r2SCAN meta-GGA predicts that GaPdYLa in Amm2 has a real part of the relative permittivity at 633 nm of -3.8 and an ε2 at 633 nm of 16.
r2SCAN meta-GGA gives IrMgSi2 in Cmcm a real part of the relative permittivity at 633 nm of 7.5 and an ε2 at 633 nm of 11.
r2SCAN meta-GGA predicts that Sc2PdGa in Fm-3m has a real part of the relative permittivity at 633 nm of 2.1 and an ε2 at 633 nm of 8.2.
r2SCAN meta-GGA predicts that Ni2ScGe2Si in I4/mmm has a real part of the relative permittivity at 633 nm of 3.2 and an ε2 at 633 nm of 18.
r2SCAN meta-GGA predicts that Pt4CeCa in F-43m has a real part of the relative permittivity at 633 nm of -3.3 and an ε2 at 633 nm of 21.
r2SCAN meta-GGA gives ZrTi2AgC in P4/mmm a real part of the relative permittivity at 633 nm of 8.2 and an ε2 at 633 nm of 23.
r2SCAN meta-GGA predicts that Ti3Cu2Ga4 in C2/m has a real part of the relative permittivity at 633 nm of 2.1 and an ε2 at 633 nm of 16.
r2SCAN meta-GGA gives RuTiYSi2 in I-4m2 a real part of the relative permittivity at 633 nm of 5.4 and an ε2 at 633 nm of 23.